Calculated properties

Compound & Symmetry & Functional & Remark & Formation energy from the elements [eV per atom] & measured \\
\hline
LaYIn & I4mm, No. 107 & DFT-r2SCAN & - & -0.42 & - \\
antifluorite Rb2O & Fm-3m & MACE-MPA-0 (a learned potential that was trained on PBE), at its own relaxed structure and not DFT's & - & -0.88 & formation enthalpy = -330 kJ/mol, or -1.14 eV/atom (antifluorite, 298 K) \\
ordered SnS0.2Se0.6Te0.2 & R3m, No. 160 & DFT-r2SCAN & - & -0.38 & - \\
YPd6Sb & P4/mmm, No. 123 & DFT-r2SCAN & - & -0.61 & - \\
LuVWO6 & Pna21 & r²SCAN+U & - & -2.86 & - \\
CdZnO2 & P3m1 & DFT-r2SCAN & - & -1.35 & - \\
Ra2YMoO6 & Immm, No. 71 & r²SCAN+U & - & -3.02 & - \\
Mg10Mn3O16 & Pmmm, No. 47 & r²SCAN+U & - & -2.70 & - \\
Tb(SeO3)F & P2_1/m, No. 11 & DFT-r2SCAN & - & -2.58 & - \\
CaCd2C3N6 & C2/m, No. 12 & DFT (LDA) & - & -0.39 & - \\
Ca3Zn2Al7 & R-3m, No. 166 & DFT-r2SCAN & - & -0.32 & - \\
La3RhPt8 & R-3m & DFT-r2SCAN & - & -0.98 & - \\
CoAuO2 & R-3m & r²SCAN+U & - & -0.86 & - \\
VZrS4 & I-4, No. 82 & BEEF-vdW & doubtful: it includes the strain energy of another functional's geometry & -0.99 & - \\
AgZnGaTe3 & Cm, No. 8 & r²SCAN+rVV10 & - & -0.36 & - \\
Y4ZnBi & F-43m, No. 216 & DFT-r2SCAN & - & -0.45 & - \\